DFT results

| Crystal | Space group | Functional | Result |
|---|---|---|---|
| Pb2Si2CGe3 | #35 | DFT (PBEsol) | volume of the conventional unit cell (16 atoms) 361.3 Å³ |
| ScGa2YN4 | Cmmm | DFT (PBEsol) | conventional cell volume (16 atoms) 182.3 Å³ |